DFT results

Ag2GeTe2Se [Cmc21]
functional: PBEsol
cell volume: 681.5 Å³
number of formula units Z: 4

In [Im-3m]
functional: PET-OMat-S (machine-learned potential)
cell volume (2 atoms): 55.31 Å³
volume per atom: 27.66 Å³

WMn2B2 [Amm2, orthorhombic]
functional: r²SCAN
cell volume (10 atoms): 101.5 Å³

Ca2CoIr3Ge4 [P-4m2, tetragonal]
functional: r²SCAN
cell volume (Z = 1): 175.9 Å³

Cs4CaCdO4 [P21212]
functional: r²SCAN
cell volume: 487.4 Å³
number of atoms in the cell: 20
volume per atom: 24.37 Å³

InGa4As3Bi2 [R3m, rhombohedral]
functional: r²SCAN
cell volume (hexagonal axes, Z = 3): 825.1 Å³

Hf2Ti2N [Cmmm, orthorhombic]
functional: PET-OMat-S (machine-learned potential)
cell volume: 166.3 Å³
number of formula units Z: 2

BaCu2Si [P6_3/mmc, hexagonal]
functional: r²SCAN+SOC
cell volume: 169.8 Å³
number of atoms in the cell: 8
volume per atom: 21.23 Å³

PbTaSbO6 [F-43m, cubic]
functional: PBE
cell volume (36 atoms): 512.4 Å³
volume per atom: 14.23 Å³

KNbO3 [Pm-3m]
functional: vdW-DF3-opt2
cell volume (Z = 1): 64.10 Å³

MgCr3VS8 [R3m, rhombohedral]
functional: r²SCAN
cell volume (hexagonal axes): 733.2 Å³
number of formula units Z: 3

FeCo3Ge [R3m, rhombohedral]
functional: r²SCAN
cell volume (hexagonal axes): 172.3 Å³
number of formula units Z: 3

KAlO2 [Pna2_1, orthorhombic]
functional: MACE-MPA-0+D3(BJ) (machine-learned potential)
cell volume: 235.9 Å³
number of formula units Z: 4

2H-WSe2
functional: rVV10
cell volume (6 atoms): 128.9 Å³
volume per atom: 21.48 Å³

Ag6BiBr12 [R-3, rhombohedral]
functional: r²SCAN+rVV10
cell volume (hexagonal axes): 1860 Å³
number of atoms in the cell: 57
volume per atom: 32.63 Å³

CsGaTe2 [Ama2, orthorhombic]
functional: r²SCAN
cell volume (Z = 4): 745.0 Å³

Cs2Pb2Cl3Br3 [Pmmm, orthorhombic]
functional: SevenNet-0 (machine-learned potential)
cell volume: 405.5 Å³
number of formula units Z: 1

Co3Cu3Sn2 [Pmmm]
functional: PBEsol
cell volume (8 atoms): 102.9 Å³

Ca3Pt4Si2 [C2/m, monoclinic]
functional: PBEsol
cell volume: 349.8 Å³
number of atoms in the cell: 18
volume per atom: 19.44 Å³

MgAl2HfO6 [Imm2, orthorhombic]
functional: PBE
cell volume: 195.0 Å³
number of atoms in the cell: 20

BaSr2Zr3O9 [P-3m1, trigonal]
functional: MACE-MPA-0+D3(BJ) (machine-learned potential)
cell volume: 221.3 Å³
number of atoms in the cell: 15

rhombohedral BiAlO3 [R3c]
functional: PBEsol
cell volume (hexagonal axes): 329.2 Å³
number of formula units Z: 6

rocksalt LiCl
functional: r²SCAN
cell volume (8 atoms): 132.0 Å³

orthorhombic BiFeO3
functional: MACE-MPA-0 (machine-learned potential)
remark: not the ground state
cell volume (Z = 4): 250.5 Å³

MoW2Co [Ama2, orthorhombic]
functional: EAM (force field)
cell volume: 248.2 Å³
number of atoms in the cell: 16

TeBr2 [P2_1/c, monoclinic]
functional: r²SCAN+rVV10
cell volume: 194.9 Å³
number of formula units Z: 2

NaBS2O8 [P2/c, monoclinic]
functional: r²SCAN
cell volume: 305.5 Å³
number of formula units Z: 2
volume per atom: 12.73 Å³

O3-NiO2
functional: r²SCAN+U
cell volume (hexagonal axes, 9 atoms): 92.43 Å³

rock-salt InN [Fm-3m]
functional: PBE
cell volume (Z = 4): 103.7 Å³

As4Te3S3 [Cm]
functional: MACE-MPA-0+D3(BJ) (machine-learned potential)
cell volume: 507.8 Å³
number of atoms in the cell: 20

Cu2HgIn2S5 [C2, monoclinic]
functional: r²SCAN
cell volume: 442.2 Å³
number of formula units Z: 2

Cu2ZnI3Cl [Cm, monoclinic]
functional: PBEsol
cell volume: 388.7 Å³
number of formula units Z: 2